First-principles data

PET-OMat-S (machine-learned potential) run on cubic Cu3Bi (Fm-3m) finished: conventional cell volume = 261.1 Å³, number of formula units Z = 4, volume per atom = 16.32 Å³
r2SCAN+D3(BJ)-ATM run on rhombohedral KNaNb2O6 (R3m) finished: conventional cell volume (hexagonal axes) = 379.2 Å³, number of atoms in the cell = 30
SevenNet-l3i5 (machine-learned potential) run on rhombohedral AgCuBr6 (R-3) (remark: doubtful: it relaxed to a cell whose proportions differ from the given one's by over 8%) finished: conventional cell volume (hexagonal axes, 24 atoms) = 683.3 Å³
r2SCAN+rVV10 run on monteponite (CdO) finished: conventional cell volume (8 atoms) = 104.3 Å³
SOGGA11 run on orthorhombic SrScZn4 (Pmmm) finished: conventional cell volume = 136.4 Å³, number of atoms in the cell = 6, volume per atom = 22.73 Å³
Stillinger-Weber (force field) run on trigonal HgZn5STe5 (P3m1) finished: conventional cell volume = 330.1 Å³, number of formula units Z = 1
RPBE run on cubic LaAs (F-43m) finished: conventional cell volume (Z = 4) = 324.7 Å³
PET-MAD-S 1.6 (machine-learned potential) run on monoclinic Zn4S3Te (Cm) finished: conventional cell volume (16 atoms) = 347.7 Å³, volume per atom = 21.73 Å³
r²SCAN run on Y16PtSi11 (P-4) finished: conventional cell volume (28 atoms) = 678.7 Å³
GGA-PBEsol run on rhombohedral Zr3Ti3AgIn (R3) finished: conventional cell volume (hexagonal axes) = 454.1 Å³, number of formula units Z = 3
WC run on Sc3Zn4Si2 (P-62m) finished: conventional cell volume (Z = 1) = 143.4 Å³
r2SCAN+U+rVV10 run on tetragonal Cs2PbCrCl6 (I4/m) finished: conventional cell volume (20 atoms) = 602.4 Å³
DFT-LDA run on Ta6C5 (C2/m) finished: conventional cell volume = 256.8 Å³, number of atoms in the cell = 22
r2SCAN+rVV10 run on rhombohedral Rb2HfSe3 (R-3) finished: conventional cell volume (hexagonal axes, Z = 6) = 1087 Å³, volume per atom = 30.19 Å³
r2SCAN+rVV10 run on monoclinic AuAlWO6 (C2/m) finished: conventional cell volume = 882.7 Å³, number of atoms in the cell = 72
GGA-PBEsol run on Pb2ZnGe2O7 (P-421m) finished: conventional cell volume (24 atoms) = 364.3 Å³
LAK run on trigonal SrBeSbH (P3m1) finished: conventional cell volume (Z = 1) = 79.23 Å³, volume per atom = 19.81 Å³
r2SCAN+U run on tetragonal CrNbF6 (I4/mmm) finished: conventional cell volume = 275.0 Å³, number of atoms in the cell = 16, volume per atom = 17.19 Å³
Stillinger-Weber (force field) run on HgS (P63mc) finished: conventional cell volume (20 atoms) = 502.6 Å³
B3LYP run on B1 ThC finished: conventional cell volume (8 atoms) = 159.1 Å³
DFT-LDA run on BaBeTe2 (P3m1) finished: conventional cell volume (4 atoms) = 135.3 Å³, volume per atom = 33.83 Å³
PET-OMAD-S (machine-learned potential) run on monoclinic IrRhPd2 (C2/m) finished: conventional cell volume = 112.7 Å³, number of atoms in the cell = 8
PET-OMAD-S (machine-learned potential) run on monoclinic Si6C5Ge (Cm) finished: conventional cell volume (24 atoms) = 282.1 Å³
r²SCAN run on cubic Gd4CoCd (F-43m) finished: conventional cell volume = 2522 Å³, number of formula units Z = 16, volume per atom = 26.27 Å³
r²SCAN run on orthorhombic Pb2LaF11 (Ibam) finished: conventional cell volume (Z = 4) = 916.7 Å³
GGA-PBE run on open-framework Si (Si24) (Cmcm) finished: conventional cell volume = 527.8 Å³, number of atoms in the cell = 24
r²SCAN run on cubic Hf2GaAl (Fm-3m) finished: conventional cell volume = 296.0 Å³, number of formula units Z = 4
r²SCAN run on θ-TaN (P-6m2) finished: conventional cell volume = 21.54 Å³, number of formula units Z = 1
MACE-MPA-0 (machine-learned potential) run on trigonal CdZnSSe (P3m1) finished: conventional cell volume = 99.48 Å³, number of formula units Z = 1, volume per atom = 24.87 Å³
rev-vdW-DF2 run on orthorhombic W2MoReS8 (Pmm2) finished: conventional cell volume = 214.4 Å³, number of formula units Z = 1
PET-OMat-S (machine-learned potential) run on orthorhombic GaAlP2 (Pmc2_1) finished: conventional cell volume = 167.1 Å³, number of formula units Z = 2
r²SCAN run on tetragonal CaNi2Zn2 (I4/mmm) finished: conventional cell volume (Z = 4) = 324.4 Å³, volume per atom = 16.22 Å³